| crystal | space group | system | functional | remark | result |
|---|---|---|---|---|---|
| Lu2ZrO5 | Cmcm, No. 63 | hydrogen interstitial (H_i) | HSE06 hybrid DFT | further charges may be stable | trap level Et − Ev (+/-) 4.04 eV; trap depth Ec − Et (+/-) 1.76 eV |
| Cu6TaNbSe8 | F-43m, No. 216 | substitutional tungsten impurity at the tantalum site (W_Ta) | HSE06 hybrid DFT | further charges may be stable | trap level Et − Ev (+/0) 1.40 eV; trap depth Ec − Et (+/0) 0.90 eV |
| α-ZnP2O6 | C2/c | interstitial Zn | HSE06 hybrid DFT | further charges may be stable | trap level Et − Ev (2+/+) 5.18 eV; trap depth Ec − Et (2+/+) 1.90 eV; trap level Et − Ev (+/0) 5.30 eV; trap depth Ec − Et (+/0) 1.78 eV |
| MoO3 (molybdenum trioxide) | P6_3/m, No. 176 | substitutional fluorine impurity at the oxygen site (F_O), Wyckoff site 6h, x = 0.01, y = 0.28, z = 0.25 | r2SCAN with HSE06 band edges | further charges may be stable | trap level Et − Ev (+/0) 2.48 eV; trap depth Ec − Et (+/0) 1.84 eV |
| ZnIn2Se2S2 | P1, No. 1 | missing zinc atom (v_Zn) | DD-RSH-CAM | further charges may be stable | trap level Et − Ev (-/2-) 1.51 eV; trap depth Ec − Et (-/2-) 1.11 eV |
| RbTmP4O12 | P2_1/c, No. 14 | substitutional chlorine impurity at the oxygen site (Cl_O), 4e Wyckoff site, (x, y, z) = (0.16, 0.71, 0.1) | HSE06 hybrid DFT | 4f levels left out | trap level Et − Ev (+/-) 4.35 eV; trap depth Ec − Et (+/-) 3.23 eV |
| ε-Bi2O3 | Pccn | F on O's site, site 4c at 0.25 0.25 0.49 | r2SCAN with HSE06 band edges | - | trap level Et − Ev (+/-) 3.11 eV; trap depth Ec − Et (+/-) 0.17 eV |
| CdAlSbS | R3m | C on Sb's site | r2SCAN+rVV10 with HSE06 band edges | - | trap level Et − Ev (0/-) 0.05 eV; trap depth Ec − Et (0/-) 0.99 eV |
| La3YSe6 | P2_1/c, No. 14 | missing selenium atom (v_Se), 4e Wyckoff site, (x, y, z) = (0.26, 0.68, 0.08) | DD-RSH-CAM | - | trap level Et − Ev (2+/+) 1.99 eV; trap depth Ec − Et (2+/+) 0.89 eV; trap level Et − Ev (+/0) 2.36 eV; trap depth Ec − Et (+/0) 0.52 eV; trap level Et − Ev (0/-) 2.64 eV; trap depth Ec − Et (0/-) 0.23 eV |
| 2H-tungsten diselenide | - | substitutional nitrogen impurity at the selenium site (N_Se) | r2SCAN meta-GGA | - | trap level Et − Ev (0/-) 0.23 eV |
| CsLiHgTe2 | I-4m2 | Te vacancy | HSE06 hybrid DFT | further charges may be stable | trap level Et − Ev (2+/0) 0.73 eV; trap depth Ec − Et (2+/0) 0.77 eV; trap level Et − Ev (0/2-) 1.40 eV; trap depth Ec − Et (0/2-) 0.11 eV |
| AgZn3GaS5 | P1 | Ga vacancy, site 1a at 0.01 0.19 0.6 | HSE06 hybrid DFT | further charges may be stable | trap level Et − Ev (+/-) 1.00 eV; trap depth Ec − Et (+/-) 1.86 eV; trap level Et − Ev (-/3-) 1.85 eV; trap depth Ec − Et (-/3-) 1.00 eV |
| Ca5Al2Sb6 | Pbam, No. 55 | substitutional tellurium impurity at the antimony site (Te_Sb), Wyckoff site 4h, x = 0.16, y = 0.09, z = 0.5 | HSE06 hybrid DFT | further charges may be stable | trap level Et − Ev (+/0) 0.57 eV; trap depth Ec − Et (+/0) 0.06 eV |
| Si2(CN2)N2 | Aea2 | S on N's site, site 8b at 0.03 0.09 0.06 | r2SCAN with HSE06 band edges | - | trap level Et − Ev (+/0) 2.62 eV; trap depth Ec − Et (+/0) 3.15 eV; trap level Et − Ev (0/-) 3.70 eV; trap depth Ec − Et (0/-) 2.07 eV |
| MgHgSe2 | P-4m2, No. 115 | missing magnesium atom (v_Mg) | r2SCAN+rVV10 with HSE06 band edges | further charges may be stable | trap level Et − Ev (2+/0) 0.46 eV; trap depth Ec − Et (2+/0) 1.05 eV; trap level Et − Ev (0/-) 0.71 eV; trap depth Ec − Et (0/-) 0.80 eV; trap level Et − Ev (-/2-) 0.81 eV; trap depth Ec − Et (-/2-) 0.70 eV |
| PdSe | P42/mbc | Br on Se's site, site 16i at 0.11 0.82 0.22 | DD-RSH-CAM | further charges may be stable | trap level Et − Ev (+/0) 0.83 eV; trap depth Ec − Et (+/0) 0.01 eV |
| β-gallium oxide | C2/m, No. 12 | hydrogen-lithium pair (H_i–Li_Ga) | PBE0 | the host may rearrange around Li_Ga–H_i(+2) | trap level Et − Ev (2+/+) 1.01 eV |
| BaInGaF6 | P3m1, No. 156 | substitutional oxygen impurity at the fluorine site (O_F), 3d position, fractional coordinates 0.83, 0.17, 0.47 | r2SCAN with HSE06 band edges | - | trap level Et − Ev (+/-) 1.53 eV; trap depth Ec − Et (+/-) 3.28 eV |
| CdGeAsP | I2_12_12_1, No. 24 | substitutional oxygen impurity at the phosphorus site (O_P) | HSE06 hybrid DFT | - | trap level Et − Ev (+/-) 0.83 eV; trap depth Ec − Et (+/-) 0.22 eV |
| monoclinic zirconia | - | lanthanum-germanium pair (La_Zr–Ge_Zr) | r2SCAN meta-GGA | - | trap level Et − Ev (0/-) 0.55 eV; trap level Et − Ev (-/3-) 3.42 eV |
| zinc-blende BP | F-43m | P on B's site | r2SCAN with HSE06 band edges | further charges may be stable | trap level Et − Ev (2+/+) 1.10 eV; trap depth Ec − Et (2+/+) 0.86 eV; trap level Et − Ev (+/0) 1.88 eV; trap depth Ec − Et (+/0) 0.09 eV |
| Bi3InO6 | R-3, No. 148 | substitutional chlorine impurity at the oxygen site (Cl_O), Wyckoff position 18f (0.06, 0.2, 0.39) | HSE06 hybrid DFT | - | trap level Et − Ev (+/-) 2.56 eV; trap depth Ec − Et (+/-) 0.82 eV |
| alpha-quartz silica | P3_221, No. 154 | phosphorus-carbon pair (P_Si–C_O) | r2SCAN meta-GGA | C_O–P_Si(-1) is lower with its parts further apart; C_O–P_Si(-3) has rearranged away from the named sites; the host may rearrange around C_O–P_Si(-3); C_O–P_Si(-3) may not be converged; at or just beyond a band edge in HSE06 | trap level Et − Ev (-/3-) 6.98 eV |
| zircon (ZrSiO4) | - | yttrium-nitrogen pair (Y_Zr–N_O) | HSE06 hybrid DFT | N_O–Y_Zr(+4) may not be converged; the host may rearrange around N_O–Y_Zr(+1); the host may rearrange around N_O–Y_Zr(+4) | trap level Et − Ev (4+/+) 1.37 eV; trap depth Ec − Et (4+/+) 5.08 eV |
| Cu3TaTe4 | P-43m | F on Te's site | r2SCAN+rVV10 with HSE06 band edges | further charges may be stable | trap level Et − Ev (+/-) 1.45 eV; trap depth Ec − Et (+/-) 0.27 eV |
| Sr2Bi2O7 | Imma, No. 74 | strontium interstitial (Sr_i) | HSE06 hybrid DFT | further charges may be stable | trap level Et − Ev (2+/+) 1.62 eV; trap depth Ec − Et (2+/+) 0.05 eV; trap level Et − Ev (+/0) 1.66 eV; trap depth Ec − Et (+/0) 0.01 eV |
| SrSnO3 | Imma | Sn vacancy | HSE06 hybrid DFT | further charges may be stable; The perfect crystal gains by a distortion that a defect or a carrier set off in another calculation, so it is probably unstable at 0 K, and these numbers are for the undistorted form | trap level Et − Ev (3+/2+) 1.08 eV; trap depth Ec − Et (3+/2+) 2.39 eV; trap level Et − Ev (2+/0) 1.28 eV; trap depth Ec − Et (2+/0) 2.19 eV |
| SrSnS3 | Pnma, No. 62 | tin interstitial (Sn_i) | r2SCAN with HSE06 band edges | further charges may be stable | trap level Et − Ev (4+/3+) 0.35 eV; trap depth Ec − Et (4+/3+) 1.25 eV; trap level Et − Ev (3+/2+) 0.41 eV; trap depth Ec − Et (3+/2+) 1.20 eV; trap level Et − Ev (2+/+) 1.24 eV; trap depth Ec − Et (2+/+) 0.37 eV |
| luzonite-type InGa3P4 | - | hydrogen interstitial (H_i) | DD-RSH-CAM | - | trap level Et − Ev (+/-) 1.38 eV; trap depth Ec − Et (+/-) 0.77 eV |
| AgZn2AlTe4 | I-42m, No. 121 | substitutional indium impurity at the zinc site (In_Zn) | DD-RSH-CAM | - | trap level Et − Ev (+/-) 1.91 eV; trap depth Ec − Et (+/-) 0.60 eV |
| Cu2HfSe3 | C2/m, No. 12 | antisite hafnium on the copper sublattice (Hf_Cu), on the 4i (0.04, 0, 0.16) site | HSE06 hybrid DFT | further charges may be stable | trap level Et − Ev (3+/2+) 0.51 eV; trap depth Ec − Et (3+/2+) 0.76 eV; trap level Et − Ev (2+/+) 0.74 eV; trap depth Ec − Et (2+/+) 0.53 eV |
| InSbS3 | Pnma, No. 62 | antisite sulfur on the antimony sublattice (S_Sb) | r2SCAN+rVV10 with HSE06 band edges | - | trap level Et − Ev (+/0) 0.91 eV; trap depth Ec − Et (+/0) 1.22 eV; trap level Et − Ev (0/-) 0.93 eV; trap depth Ec − Et (0/-) 1.20 eV |